Simulation summary

harmonic phonons in HSE06 (as a correction to r2SCAN's) run on magnesium zinc arsenide (Mg2ZnAs2) (P3m1, no. 156) finished: vibrational entropy at 298 K (HSE06) = 169.5 J/(mol K), CV (298 K, harmonic, HSE06) = 117.0 J/(mol K), upper edge divided by lower edge of the lowest-frequency gap in the HSE06 phonon spectrum (set to 1 without a gap) = 1.05, highest Γ-point phonon frequency without LO-TO splitting (HSE06) = 303 1/cm, frequency of the most unstable phonon mode in HSE06 (negative, or 0 if all modes are stable) = 0 1/cm, lowest HSE06 optical phonon frequency at Γ (negative if imaginary) = 94 1/cm
r2SCAN, harmonic run on ordered Hf0.5Ti0.5N (P4/mmm, no. 123) finished: r2SCAN ratio of the top to the bottom of the first phonon gap (1 if gapless) = 1.46, r2SCAN zero-point vibrational energy = 63.8 meV atom⁻¹, phonon entropy at 298 K calculated with r2SCAN = 39.8 J/(mol K)
r2SCAN meta-GGA run on Sc6PtAs2Se3 (C2/m) finished: energy above the convex hull = 52 meV atom⁻¹, crystal binding energy relative to isolated atoms = 5.25 eV/atom, N(EF) = 0.52 per eV per atom, γ_band = 14.8 mJ/(mol K²), D_calc = 5.73 g/cm3, formation energy with SOC = -1.652 eV/atom
r2SCAN meta-GGA run on zirconium iridium aluminum boride (Zr2Ir5AlB2) (P4/mbm, no. 127) finished: energy above the convex hull = 53 meV atom⁻¹, crystal binding energy relative to isolated atoms = 7.20 eV/atom, N(EF) = 0.31 per eV per atom, γ_band = 7.4 mJ/(mol K²), D_calc = 14.44 g/cm3, formation energy with SOC = -0.879 eV/atom
r2SCAN+rVV10 run on SrAg2SnSeS3 (P1, no. 1) finished: 50 K vibrational entropy = 60.8 J/(mol K), 100 K vibrational entropy = 140.0 J/(mol K), 200 K vibrational entropy = 250.4 J/(mol K), 298 K vibrational entropy = 323.2 J/(mol K), 600 K vibrational entropy = 458.4 J/(mol K), 1000 K vibrational entropy = 559.2 J/(mol K)
PBEsol+DMFT run on Ni3Zn3Ga intermetallic (R-3m, no. 166) finished: electronic specific heat coefficient Cel/T = 6.167 mJ/(mol K²)
r2SCAN meta-GGA run on MnCoGa2 intermetallic (P4/mmm, no. 123) finished: energy above the convex hull = 49 meV atom⁻¹, crystal binding energy relative to isolated atoms = 3.59 eV/atom, N(EF) = 0.40 per eV per atom, γ_band = 3.76 mJ/(mol K²), D_calc = 8.22 g/cm3
r2SCAN meta-GGA run on Sc2ZnAl3 intermetallic (Pmm2, no. 25) finished: energy above the convex hull = 11 meV atom⁻¹, crystal binding energy relative to isolated atoms = 3.88 eV/atom, N(EF) = 0.41 per eV per atom, γ_band = 5.82 mJ/(mol K²), D_calc = 3.64 g/cm3
r2SCAN meta-GGA run on SrIrGe2Si (I4mm, no. 107) finished: energy above the convex hull = 69 meV atom⁻¹, crystal binding energy relative to isolated atoms = 4.85 eV/atom, N(EF) = 0.33 per eV per atom, γ_band = 3.85 mJ/(mol K²), D_calc = 7.68 g/cm3, formation energy with SOC = -0.577 eV/atom
r2SCAN+U run on lanthanum nickel oxide (La16Ni8O33) (I-4, no. 82) finished: energy above the convex hull = 15 meV atom⁻¹, N(EF) = 0.04 per eV per atom, γ_band = 5.7 mJ/(mol K²), D_calc = 6.99 g/cm3
r2SCAN+rVV10 run on potassium palladium plutonium selenide (KPdPuSe3) (Cmcm, no. 63) finished: energy above the convex hull = 75 meV atom⁻¹, crystal binding energy relative to isolated atoms = 4.14 eV/atom, N(EF) = 0.42 per eV per atom, γ_band = 5.88 mJ/(mol K²), D_calc = 6.72 g/cm3, formation energy with SOC = -1.278 eV/atom
r2SCAN meta-GGA run on rhodium silicide (Rh3Si) (I4/mcm, no. 140) finished: energy above the convex hull = 45 meV atom⁻¹, crystal binding energy relative to isolated atoms = 5.76 eV/atom, N(EF) = 0.80 per eV per atom, γ_band = 7.56 mJ/(mol K²), D_calc = 10.49 g/cm3
r2SCAN+rVV10, harmonic run on CdAu2SnSeS3 (Cm, no. 8) finished: r2SCAN ratio of the top to the bottom of the first phonon gap (1 if gapless) = 1.66, r2SCAN zero-point vibrational energy = 28.6 meV atom⁻¹, phonon entropy at 298 K calculated with r2SCAN = 342.4 J/(mol K)
first-order quasi-harmonic phonons in HSE06+D3 (with r2SCAN's k-mesh correction) run on Mg2Ga2SeS4 (P-3m1) finished: coefficient of linear thermal expansion αL at room temperature, averaged over directions (HSE06 hybrid functional) = 9.3 ppm/°C, HSE06 mean CLTE, 300 K to 1000 K = 10.2 ppm/°C, Grüneisen γ (300 K, HSE06) = 0.71, rate of pressure rise with temperature at constant volume (HSE06, 300 K) = 1.30 MPa/K, HSE06 bulk modulus (Reuss average) at room temperature = 44.1 GPa, Cp(300 K) from HSE06 = 200.7 J/(mol K)
r2SCAN meta-GGA run on Zr5Ni intermetallic (P4/mmm, no. 123) finished: energy above the convex hull = 61 meV atom⁻¹, crystal binding energy relative to isolated atoms = 5.61 eV/atom, N(EF) = 0.98 per eV per atom, γ_band = 13.92 mJ/(mol K²), D_calc = 6.83 g/cm3
r2SCAN meta-GGA run on Tc3P (I-42m) finished: energy above the convex hull = 0.0 meV atom⁻¹, crystal binding energy relative to isolated atoms = 5.92 eV/atom, N(EF) = 0.64 per eV per atom, γ_band = 6.08 mJ/(mol K²), D_calc = 9.95 g/cm3
PBEsol+DMFT run on zirconium titanium germanide (ZrTiGe) (P-62m, no. 189) finished: electronic specific heat coefficient Cel/T = 4.764 mJ/(mol K²)
r2SCAN+rVV10 run on scandium tin telluride (Sc4SnTe4) (C2/m, no. 12) finished: energy above the convex hull = 24 meV atom⁻¹, crystal binding energy relative to isolated atoms = 4.64 eV/atom, N(EF) = 0.13 per eV per atom, γ_band = 2.79 mJ/(mol K²), D_calc = 5.37 g/cm3, formation energy with SOC = -1.267 eV/atom
PBEsol+DMFT run on Cu4CoAl5 (P4/mmm) finished: electronic specific heat coefficient Cel/T = 10.63 mJ/(mol K²)
r2SCAN+U run on double perovskite barium manganese tungstate (Ba2MnWO6) finished: 50 K vibrational entropy = 22 J/(mol K), 100 K vibrational entropy = 76 J/(mol K), 200 K vibrational entropy = 174 J/(mol K), 298 K vibrational entropy = 250 J/(mol K), 600 K vibrational entropy = 405 J/(mol K), 1000 K vibrational entropy = 528 J/(mol K)
r2SCAN+rVV10 run on manganese platinum telluride (MnPt2Te6) (C2/m, no. 12) finished: energy above the convex hull = 35 meV atom⁻¹, crystal binding energy relative to isolated atoms = 3.80 eV/atom, N(EF) = 0.28 per eV per atom, γ_band = 5.94 mJ/(mol K²), D_calc = 8.23 g/cm3, formation energy with SOC = -0.374 eV/atom
r2SCAN meta-GGA run on ZrPd5Al4 intermetallic (P4/mmm, no. 123) finished: energy above the convex hull = 47 meV atom⁻¹, crystal binding energy relative to isolated atoms = 4.91 eV/atom, N(EF) = 0.42 per eV per atom, γ_band = 10.0 mJ/(mol K²), D_calc = 8.11 g/cm3
r2SCAN meta-GGA run on ordered Ga0.4Al0.6P (Imm2, no. 44) finished: wavenumber of the lowest-lying optical phonon at the Brillouin zone centre (negative if imaginary) = 95.41 1/cm, average linear CTE at room temperature = 3.688 ppm/°C, Grüneisen coefficient at a temperature of 300 K = 0.584, Cp (300 K) = 41.94 J/(mol K), entropy at 298.15 K = 45.20 J/(mol K)
r2SCAN meta-GGA run on Sr2GeAsN (P21/m, no. 11) finished: 50 K vibrational entropy = 21.5 J/(mol K), 100 K vibrational entropy = 63.5 J/(mol K), 200 K vibrational entropy = 128.0 J/(mol K), 298 K vibrational entropy = 171.5 J/(mol K), 600 K vibrational entropy = 254.5 J/(mol K), 1000 K vibrational entropy = 317.0 J/(mol K)